First-principles data

When the (101) facet of Li5ReN4 (space group Pmmn) is calculated with r²SCAN+rVV10, the surface energy is 0.89 J m⁻².